Simulation summary

derived from HSE06, and from the Bethe-Salpeter equation (on r²SCAN's bands, from G0W0's gap), with any spin-orbit correction predicts that spinel zinc gallate [Fd-3m] has a lowest bright exciton energy (incl. any SOC shift) of 5.07 eV.